DFT results

CaGaSn (P3m1) was studied in r2SCAN, where its unit cell volume (3 atoms) equals 78.21 Å³.

BaIr (Pnma) was studied in MACE-MPA-0 (machine-learned potential), where its unit cell volume (8 atoms) equals 249.8 Å³.

Within SevenNet-l3i5+D3(BJ) (machine-learned potential), Si$_5$GeN$_8$ (Pm) is found to have a unit cell volume of 150.4 Å³ and a number of formula units Z of 1.

Within HSE06, Mg$_2$Sc$_3$Ag (P4/mmm) is found to have a volume of the conventional unit cell (Z = 1) of 133.3 Å³.

Within r2SCAN, CsAu (F$\bar{4}$3m) is found to have a unit cell volume of 536.6 Å³ and a number of atoms in the cell of 8.

Within PBEsol, Si4SnGe3 (P1) is found to have a volume of the unit cell of 180.3 Å³, a number of formula units Z of 1 and a volume per atom of 22.54 Å³.

Within r2SCAN+rVV10, silver subfluoride (Ag2F) (P-3m1) is found to have a unit cell volume (Z = 1) of 43.50 Å³.

Within r2SCAN, AuSc4Se3 (P2/c) is found to have a conventional cell volume (16 atoms) of 333.1 Å³.

Within LDA, WSSe (R3m) is found to have a unit cell volume (hexagonal axes) of 163.6 Å³ and a number of formula units Z of 3.

orthorhombic perovskite NaMgF$_3$ was studied in revPBE+D3, where its unit-cell volume (20 atoms) equals 232.4 Å³.

Within HSE12, Sn$_2$CdS$_2$Se (P3m1) is found to have a unit cell volume of 147.5 Å³, a number of formula units Z of 1 and a volume per atom of 24.58 Å³.

BaSrTl2I6 (R3) was studied in LDA, where its unit-cell volume (hexagonal axes) equals 1345 Å³, its number of formula units Z equals 3 and its volume per atom equals 44.82 Å³.